First-principles data

Calculations on GaNbNi6 in #187 with DFT-PBEsol yield a bulk modulus B of 221 GPa.

Calculations on I7Pa3Te in #156 with r²SCAN+rVV10 yield a calculated direct band gap of 0.59 eV and a calculated band-gap energy (incl. SOC) of 0.40 eV.

Calculations on As3OTaY2 in #71 with DFT-HSE06 yield an elastic Debye temperature θD of 326.8 K.

With r²SCAN+rVV10, we obtain for Ag2SbCl8 in C2/m an EFG tensor eigenvalue Vzz for Ag of -6.11 ×10²¹ V/m², an electric field gradient asymmetry η at the silver nucleus of 0.87, an EFG tensor eigenvalue Vzz for Sb of -2.53 ×10²¹ V/m², an electric field gradient asymmetry η at the antimony nucleus of 0.80, an absolute value of eQV_zz/h at the antimony nucleus of 33.2 MHz and a highest pure quadrupole resonance frequency of antimony of 9.07 MHz.

Calculations on the Ba3LaLiO8Te(010) surface in #63 with r²SCAN+rVV10 (remark: the crystal distorts in a learned potential) yield a VBM depth below vacuum (semi-local functional) of 4.31 eV and a surface semi-local DFT electron affinity (EA) of 1.00 eV.

With r²SCAN+rVV10, we obtain for Ca3P2 in #12 (at 600 K) a 3rd-order/2nd-order force ratio in percent for thermal displacements with classical statistics of 25, a four-phonon share of heat-carrying phonon scattering in per cent of 15 and a percentage of lattice thermal conductivity from wave-like tunnelling of 29.

Calculations on F3In2 in #12 with SevenNet-l3i5 (machine-learned potential) yield a bulk modulus B of 37 GPa.

With DFT-HSE06, we obtain for NH4Cu(HSeO3)2Cl in Pnma a calculated direct band gap of 4.04 eV.

Calculations on CuInSe3Sr in #11 with GLLB-SC yield a calculated electronic band gap of 1.28 eV.

Calculations on the (001) surface of Ti9O17 in P-1 (ending in O over Ti2O, from the bulk band edges) with r²SCAN+U yield a surface ionization energy of 4.14 eV.

With DFT-r2SCAN, we obtain for Sc2YZn2 in #63 an unscreened plasma frequency of 2.91 eV, an rms electron group velocity at EF of 2.71 ×10⁵ m/s, a λ × ρ0 of 17.2 ×10⁻¹⁶ Ω m², a smallest principal plasma frequency of 2.22 eV, a maximum plasma frequency of 3.49 eV and a ρλ along the most favorable axis of 13.1 ×10⁻¹⁶ Ω m².

With r²SCAN+rVV10, we obtain for Ca5Al2Sb6 in Pbam an RMS atomic displacement (Sb, a axis, 298 K) of 0.101 Å, an rms displacement u_rms of Sb along [010] at T = 298 K of 0.100 Å and a r.m.s. amplitude of thermal vibration of Sb along the c-axis at T = 298 K of 0.101 Å.

Calculations on Y3RuZn2 in P4/mmm with DFT-r2SCAN yield a modulus of rigidity (G) of 38.7 GPa, an elastic modulus (E) of 99.6 GPa, a Poisson ratio of 0.29, a ρ_calc of 6.38 g/cc, a modulus of hydrostatic compression of 76.9 GPa and a universal anisotropy index A^U of 0.14.

With DFT-HSE06, we obtain for GaO4V in #82 a median of the optical transition energies of 8.704 eV.

Calculations on AgBaCuGe2 in #119 with DFT-r2SCAN yield an electronic density of states at the Fermi level N(EF) of 0.36 per eV per atom.

Calculations on electrons in BeAs2 in C2/c with HSE06 with spin–orbit coupling yield a Seebeck coefficient at 600 K and a carrier concentration of 1e+18 cm⁻³ of -612 μV/K, a Seebeck coefficient at 600 K and a carrier concentration of 1e+19 cm⁻³ of -414 μV/K, a Seebeck coefficient at 600 K and a carrier concentration of 1e+20 cm⁻³ of -224 μV/K and a Seebeck coefficient at 600 K and a carrier concentration of 1e+21 cm⁻³ of -81 μV/K.

With r²SCAN+rVV10, we obtain for Fm-3m TiN(100) on Pnma SrSnO3(010) (remark: this method failed a lab check: work of separation) an interfacial work of separation of 2.37 J m⁻².

With DFT (LDA), we obtain for Cl6K2Ta in #225 (+0.5% biaxial strain in the (110) plane) a mean density of states in a window of roughly ±0.2 eV centred on EF of 0.935 states/eV per atom.

With rVV10, we obtain for Ge3Si in Pmma (-3% biaxial strain in the (010) plane) a lowest optical-branch frequency at the BZ center (negative for an imaginary mode) of 66.50 cm^-1.

Calculations on AsInS2 in #166 with AM05 yield a mean density of states in a window of roughly ±0.2 eV centred on EF of 0.194 states/eV per atom and an average Fermi velocity of 7.820 10⁵ m/s.

With DFT-r2SCAN, we obtain for Am2Ge2O7 in #227 (at 300 K) a 50% thermal conductivity accumulation frequency at 100 nm grain size of 82 cm^-1 and a 90% thermal conductivity accumulation frequency at 100 nm grain size of 241 cm^-1.

Calculations on C2Hf4Tl3 in #187 with DFT-r2SCAN yield an atomic volume of 18.9 Å^3/atom.

Calculations on In3Ti in #139 with DFT-PBEsol yield a product of resistivity and electron mean free path, averaged over directions of 17.40 10⁻¹⁶ Ω m², a resistivity–mean free path product in the basal plane of 16.91 10⁻¹⁶ Ω m², a ρλ figure of merit for c-axis transport of 18.48 10⁻¹⁶ Ω m², a Voigt-Reuss-Hill Poisson ratio ν_VRH of 0.263, a polycrystalline longitudinal elastic wave velocity vl of 4.314 km s⁻¹ and a polycrystalline transverse sound velocity of 2.446 km s⁻¹.

Calculations on BrInO8S2 in #12 with DFT-r2SCAN yield an energy separation between the two highest valence bands of 0.40 eV.

With r²SCAN+U, we obtain for BaGd2NiO5 in Immm a bulk modulus B of 139 GPa.

With WC, we obtain for Cu3Ti in #59 a mean density of states in a window of roughly ±0.4 eV centred on EF of 0.587 states/eV per atom.

With DFT-r2SCAN, we obtain for Mn2S4Ti in #8 (at 300 K) a lattice thermal conductivity of 1.9 W m-1 K-1, an isotopically pure κph of 1.9 W m-1 K-1, a lattice contribution to the thermal conductivity with 100 nm grains of 1.5 W m-1 K-1, a thermal diffusivity due to phonons of 0.91 mm²/s, a ρc_v of 2.08 MJ/(m³ K) and a specific-heat-weighted anharmonic phonon linewidth in percent of frequency of 4.6.

Calculations on Li2VBr4 in Cmmm with r²SCAN with spin–orbit coupling yield a magnetocrystalline anisotropy energy per unit volume of 0.0073 MJ/m³ and a magneto-crystalline anisotropy energy E_MCA of 0.0075 meV per magnetic atom.

Calculations on T2-Al2C2Mg with DD-RSH-CAM yield a calculated electronic band gap of 2.63 eV.

Calculations on Cs4PdP2S8 in P-1 with DFT-HSE06 yield a calculated direct band gap of 3.00 eV and a calculated band-gap energy (incl. SOC) of 2.87 eV.

With DFT-r2SCAN, we obtain for the GeHf3O8(110) surface in #215 (terminated by 2 O over 2 Hf, from the bulk band edges) a surface electron affinity (EA) of 2.19 eV.

With vdW-DF-C09, we obtain for O2SrTa in #12 a mean density of states in a window of roughly ±0.2 eV centred on EF of 0.488 states/eV per atom and an average Fermi velocity of 4.756 10⁵ m/s.